According to DFT (r2SCAN), AuBa₇Pd₄ (Cm, no. 8) has a stiffness matrix element C11 of 39.9 GPa, a stiffness matrix element C12 of 20.1 GPa, a stiffness matrix element C13 of 16.5 GPa, a stiffness matrix element C22 of 40.8 GPa, a stiffness matrix element C23 of 13.3 GPa and a stiffness matrix element C33 of 39.8 GPa.
At the r2SCAN with HSE06 band edges level, Ni_Si in 15R-silicon carbide (R3m, no. 160) (3a site at (0, 0, 0)) shows a (+2/+1) CTL above the VBM of 0.32 eV, a (+2/+1) CTL below the CBM of 2.53 eV, a (+1/0) CTL above the VBM of 0.81 eV, a (+1/0) CTL below the CBM of 2.04 eV, a (0/-1) CTL above the VBM of 1.35 eV and a (0/-1) CTL below the CBM of 1.51 eV.
According to r2SCAN+rVV10, C₁₂H₁₀CuN₂O₆ (Cc, no. 9) has an avg. Bader vol. (N) of 12.2 Å^3, an avg. Bader vol. (H) of 4.6 Å^3, an avg. Bader vol. (Cu) of 10.5 Å^3, an avg. Bader vol. (C) of 8.7 Å^3 and an avg. Bader vol. (O) of 16.2 Å^3.
At the DFT (r2SCAN) level, V5MoRu4 (P4/mmm) shows a volume-normalized absorption cross section of a small nanosphere in water (400–700 nm) of 7.4 μm²/μm³ and a volume-normalized absorption cross section of a small nanosphere in water (700–1350 nm) of 3.5 μm²/μm³.
At the DFT (r2SCAN) level, CoCuSc₆ (I4/mmm, no. 139) shows a dNN(Sc–Co) of 2.76 Å, a dNN(Sc–Cu) of 2.76 Å and a shortest Sc–Sc distance of 3.11 Å.
At the r2SCAN+U level, Mg₂NiO₈Ta₂ (C2/c, no. 15) (evaluated at temperature T = 300 K) shows a κL of 5.5 W/(m·K), a lattice thermal conductivity without isotope scattering of 5.5 W/(m·K), a κ_lat (grain size 100 nm) of 3.7 W/(m·K), a lattice thermal diffusivity of 2.0 mm²/s, a CV of 2.81 MJ/(m³ K) and a Cv-weighted anharmonic phonon linewidth as % of frequency of 1.6.
At the Boltzmann equation in r2SCAN level, B₂Ba₂CaO₆ (C2/m, no. 12) shows a ratio of coherence conductivity κc to total lattice thermal conductivity κL at 300 K (BTE with the r2SCAN functional) of 10.41 %, a ratio of maximum to minimum directional lattice thermal conductivity at 300 K from the Boltzmann transport equation with the r2SCAN functional of 1.52, a lowest principal lattice thermal conductivity at 300 K from the phonon Boltzmann equation with r2SCAN force constants of 2.18 W/(m·K), a mean phonon Γ/ω at 300 K (r2SCAN BTE) of 3.18 % and a directionally averaged lattice contribution to the thermal conductivity at 300 K (DFT, r2SCAN) of 2.64 W/(m·K).
According to DFT (r2SCAN), Al₃Ga₂Hf₃Ni (P6̄2m, no. 189) has a reflectance at 450 nm of 54 %, a reflectance at 550 nm of 54 %, a reflectance at 633 nm of 52 % and a reflectance at 650 nm of 52 %.
According to r2SCAN+rVV10, trigonal GeO₂ (101̄0)/orthorhombic PdF₄ (100) has a d_min (film–substrate) of 1.70 Å.
According to hybrid DFT (HSE06), RaCoTeO6 (C2) has a calculated minimum direct band gap of 3.15 eV and a calculated fundamental gap including spin–orbit effects of 3.13 eV.
At the DFT (r2SCAN) level, CrO₈RbSe₂ (P3̄, no. 147) shows a magnitude of e²qQ/h at the Cr site of 4.23 MHz, a highest Cr NQR frequency of 2.11 MHz, a Vzz(Se) of -7.09 ×10²¹ V/m² and a Se-site field-gradient asymmetry parameter of 0.00.
According to r2SCAN+U, Mn2(SO4)3 (C2/c) has a Vzz(Mn) of 1.41 ×10²¹ V/m², a Mn-site field-gradient asymmetry parameter of 0.87, a magnitude of e²qQ/h at the Mn site of 11.3 MHz and a highest Mn NQR frequency of 3.04 MHz.